{"compound": "AgMnTiSe4", "space_group": "Imma", "method": "r2SCAN", "formation energy from the elements [eV/atom]": -0.84}
{"compound": "Pd8P2Te", "space_group": "C2/m", "method": "r2SCAN", "formation energy from the elements [eV/atom]": -0.41}
{"compound": "Li3LuAs2", "space_group": "P-3m1", "method": "r2SCAN", "formation energy from the elements [eV/atom]": -1.14}
{"compound": "Sc13Zr3", "space_group": "Amm2", "method": "r2SCAN", "formation energy from the elements [eV/atom]": 0.00}